Calculations on Mg7S5SeTe (R3m) with DFT (PBEsol) yield a unit cell volume (hexagonal axes) of 1023 Å³ and a number of atoms in the cell of 42. With DFT (PBEsol), we obtain for BiSnPS6 (R3) a unit cell volume (hexagonal axes, Z = 3) of 581.8 Å³.